Compound  Space group  Case  Method  Remark  Result  measured
UAl2  Fd-3m  -  DFT-r2SCAN  -  unscreened plasma energy of the conduction electrons 3.80 eV; energy of the lowest-lying plasmon 14.95 eV; −ε1/ε2 at 633 nm 0.14; percentage of solar radiation absorbed by an opaque slab 36 %; daylight transmittance of a 10 nm film 17 %; absorptive part ε2 of the interband dielectric function averaged from 800 to 2500 nm 53  -
BaF2  P4/nmm, no. 129  -1.5% [110] uniaxial strain  HSE06+BSE  -  binding energy of the lowest zero-momentum exciton 1.186 eV; lowest bright exciton energy 7.288 eV; n at 589 nm including e–h interaction 1.660  unstrained BaF2 (Fm-3m): refractive index 1.49 (at 325 nm)
Sc6Se2S3  C2/m  -  DFT-r2SCAN  -  elastic constant C44 59.4 GPa; elastic constant C55 62.3 GPa; elastic constant C66 42.5 GPa; elastic constant C15 -21.5 GPa; elastic constant C25 20.5 GPa; elastic constant C35 -2.2 GPa  -
Na2MgZrS4  P2/m, no. 10  -  DFT-r2SCAN  -  average net Bader charge per Na atom 0.86 e; average net Bader charge per Mg atom 1.71 e; average net Bader charge per Zr atom 2.24 e; average net Bader charge per S atom -1.42 e  -
HfSe3(001) [P21/m]/SnO2(100) [P42/mnm]  -  -  r²SCAN+rVV10  -  W_sep 0.264 J/m^2; shortest nearest-neighbour distance across the interface 3.13 angstrom; interface dipole Δ -0.512 eV  -
chalcopyrite-ordered Ga2SbAs  -  -  r²SCAN with spin–orbit coupling  The undoped crystal's own electrons and holes change the coefficient by 10 μV/K or more up to 10¹⁸ per cm³ at 900 K, and the second set's often at heavier doping and lower temperature too. Those values hang on the gap, and on giving electrons and holes the same relaxation time. r2SCAN usually makes a gap too narrow. HSE06 gives these bands a gap of 0.97 eV  Seebeck coefficient at zero doping and 300 K with 1/τ(E) ∝ DOS(E) -922 μV K⁻¹; Seebeck coefficient at zero doping and 600 K with 1/τ(E) ∝ DOS(E) -454 μV K⁻¹; Seebeck coefficient at zero doping and 900 K with 1/τ(E) ∝ DOS(E) -310 μV K⁻¹  -
GaAlN2  R-3m, no. 166  +2.4% [11-20] uniaxial strain  DFT-PBEsol  -  frequency of the lowest Γ-point optical mode (negative values denote imaginary frequencies) 167.8 cm^-1; lattice thermal conductivity (κxx + κyy + κzz)/3 at room temperature 14.23 W m⁻¹ K⁻¹; lattice thermal conductivity in the c direction at room temperature 14.49 W m⁻¹ K⁻¹; mean phonon thermal conductivity κph at room temperature, excluding phonon-isotope scattering 14.31 W m⁻¹ K⁻¹  -
Ba2HFBr2  P-4m2, no. 115  -  DFT (LDA)  doubtful: it includes the strain energy of another functional's geometry  ΔHf -2.54 eV/atom  -
NaScO2  R-3m  -  DFT-r2SCAN  doubtful: the cell is unstable against strain in DFT  elastic stiffness coefficient c11 207.4 GPa; elastic stiffness coefficient c12 56.25 GPa; elastic stiffness coefficient c13 31.88 GPa; elastic stiffness coefficient c33 299.9 GPa; elastic stiffness coefficient c44 -31.14 GPa  -
Hf(0001)/1L-BiOBr contact  -  -  r²SCAN+rVV10  -  unrelaxed work of separation W_sep 0.826 J/m^2; vertical separation dz at the interface 2.323 angstrom; WF of the contact 4.578 eV; vacuum level change (sheet-covered minus bare surface) -0.398 eV  -
Ti2FePdPt2Al2  P-4m2  -  DFT-r2SCAN  -  electric field gradient Vzz at Ti -0.54 ×10²¹ V/m²; Ti quadrupolar asymmetry parameter ηQ 0.23; absolute value of the nuclear quadrupole coupling constant of titanium 3.20 MHz; highest-frequency Ti NQR line 0.683 MHz; electric field gradient Vzz at Fe 0.00 ×10²¹ V/m²; electric field gradient Vzz at Pd 0.94 ×10²¹ V/m²  -
Ca3Ta2O8  I41/a, no. 88  interstitial magnesium atom (Mg(i))  the study of a defect (r²SCAN, against HSE06's band edges, with one trapped carrier's self-interaction removed)  -  defect formation energy for a midgap Fermi level, minimized over the allowed atomic chemical potentials 0.29 eV; ΔEf of the interstitial (EF at mid-gap, μ of the pure element) -1.04 eV  -
Pt9ZnGa2  P4/mmm, no. 123  -  DFT-r2SCAN  -  imaginary part of the dielectric constant due to interband transitions at 0.5 eV 35; imaginary part of the dielectric constant due to interband transitions at 0.75 eV 28; imaginary part of the dielectric constant due to interband transitions at 1 eV 29; imaginary part of the dielectric constant due to interband transitions at 1.25 eV 27; imaginary part of the dielectric constant due to interband transitions at 1.5 eV 24; imaginary part of the dielectric constant due to interband transitions at 2 eV 37  -
Sb2TeS5  Cmcm, no. 63  -  r²SCAN with spin–orbit coupling  The undoped crystal's own electrons and holes change the coefficient by 10 μV/K or more up to 10¹⁹ per cm³ at 600 K and up to 10²⁰ at 900 K, and the second set's often at heavier doping and lower temperature too. Those values, of which some even have their sign reversed, hang on the gap, and on giving electrons and holes the same relaxation time. r2SCAN usually makes a gap too narrow  thermoelectric power of the undoped crystal parallel to the a axis at room temperature -448 μV K⁻¹; thermoelectric power of the undoped crystal parallel to the a axis at 600 K -290 μV K⁻¹; thermoelectric power of the undoped crystal parallel to the a axis at 900 K -239 μV K⁻¹; intrinsic Seebeck coefficient along the b axis at room temperature 677 μV K⁻¹; intrinsic Seebeck coefficient along the b axis at 600 K 474 μV K⁻¹; intrinsic Seebeck coefficient along the b axis at 900 K 392 μV K⁻¹  -
RbHgRu2O8  C2/m, no. 12  -  DFT-r2SCAN  -  Ru-projected spin moment magnitude from a calculation with spin-orbit coupling 0.40 μ_B  -
Cu2GaAlSe4  Aem2  -  DFT-r2SCAN  -  atomic volume 21.8 Å3/atom  -